## Ba3F10Fe2 in I4/mmm
r2SCAN meta-GGA results
magnetic moment per formula unit: 0.00 μB

## B4TaW in P63mc
r2SCAN meta-GGA results
total magnetic moment per formula unit: 0.00 μB

## Ag2CoGeSe4 in Pmn21
HISS results
remark: not the ground state
total spin moment: 3.00 μB per formula unit

## Sc4Mn4Si3Ge in Pm
DFT (PBEsol) results
remark: another spin order may be lower
magnetic moment: 5.38 μB per formula unit

## BrCl3Mg4Nd8O20Y4 in P1
r²SCAN+rVV10 results
remark: 4f moments left out
total spin moment: 0.00 μB per formula unit

## ScCo2Ga in Cmcm
HSE06 hybrid DFT results
remark: another spin order may be lower
total magnetic moment per formula unit: 2.10 μB

## CsGdZnTe3 in Cmcm
vdW-DF3-opt2 results
remark: in its own antiferromagnetic order
total magnetic moment: 0.00 μB/formula unit

## Ca3Al2Si2Te2 in R-3m
HSE06 hybrid DFT results
total spin moment per formula unit: 0.00 μB

## Fe4Mn5Si3 in P-3m1
r2SCAN meta-GGA results
total magnetic moment per formula unit: 7.00 μB

## Cr7Ag6O14 in R-3
r2SCAN meta-GGA results
remark: another spin order may be lower
magnetic moment per formula unit: 20.0 μB

## TaW4C4N in Amm2
r2SCAN meta-GGA results
magnetic moment: 0.00 μB per formula unit

## LiMgN in Pnma
optB86b-vdW results
net magnetic moment: 0.00 μB per formula unit